Simulation summary

Within GGA-PBEsol, trigonal ordered Cd0.625Hg0.125Zn0.25Se in P3m1 is found to have a unit cell volume (16 atoms) of 428.0 Å³. trigonal CsPaAs2 in P-3m1 was studied in r²SCAN, where its unit cell volume (Z = 1) equals 135.5 Å³. Within GGA-PBEsol, hexagonal TaCoIr in P63/mmc is found to have a unit cell volume (6 atoms) of 81.84 Å³ and a volume per atom of 13.64 Å³. chalcopyrite CuAlSe2 was studied in GGA-PBEsol, where its unit cell volume equals 340.1 Å³ and its number of atoms in the cell equals 16. Within GGA-PBEsol, SnZn3Te4 in P-43m is found to have a unit cell volume (8 atoms) of 254.0 Å³ and a volume per atom of 31.75 Å³. cryolite-type Na3YCl6 was studied in r²SCAN+rVV10, where its unit cell volume (Z = 2) equals 486.2 Å³. Within PET-MAD-S 1.6 (machine-learned potential), tetragonal Sc2Ru4GaZn in P4/mmm is found to have a unit cell volume (Z = 1) of 118.8 Å³ and a volume per atom of 14.85 Å³. Within PET-OMat-S (machine-learned potential), FeCo4Pt5 in Pmmm is found to have a unit cell volume of 135.7 Å³, a number of formula units Z of 1 and a volume per atom of 13.57 Å³. Cs2CuScBr6 in Fm-3m was studied in r²SCAN, where its unit cell volume (40 atoms) equals 1240 Å³. monoclinic Y6BiSe3 in P21/m was studied in r²SCAN, where its unit cell volume (20 atoms) equals 554.2 Å³ and its volume per atom equals 27.71 Å³. monoclinic YScIn2N4 in C2/m was studied in r²SCAN+D3(BJ)-ATM, where its unit cell volume equals 203.5 Å³, its number of atoms in the cell equals 16 and its volume per atom equals 12.72 Å³. marcasite-type RuN2 was studied in r²SCAN, where its unit cell volume (6 atoms) equals 53.88 Å³ and its volume per atom equals 8.980 Å³. Rb2Y2TiSe6 in C2/m was studied in r²SCAN+rVV10, where its unit cell volume equals 665.7 Å³ and its number of formula units Z equals 2. Within MACE-MPA-0 (machine-learned potential), Cd4SSeTe2 in Pm is found to have a unit cell volume of 256.9 Å³ and a number of atoms in the cell of 8. rhombohedral Li2MgZnH6 in R3 was studied in PET-OMat-S (machine-learned potential), where its unit cell volume (hexagonal axes) equals 269.5 Å³ and its number of formula units Z equals 3. Within r²SCAN, orthorhombic RbAgO2 in Cmcm is found to have a unit cell volume (Z = 4) of 338.4 Å³.